hexagonal ErPdIn in P6̄2m by r²SCAN → superconducting energy gap in the absence of 4f moments 0.41 meV, relative spread of the superconducting gap, neglecting 4f magnetic moments 39 %, London magnetic penetration depth with 4f moments neglected 66 nm, ξ (no 4f moments) 120 nm, Sommerfeld constant γ including the electron-phonon factor (1 + λ) 9.8 mJ/(K² mol of formula units), N_↑(EF) + N_↓(EF) 0.81 per eV per atom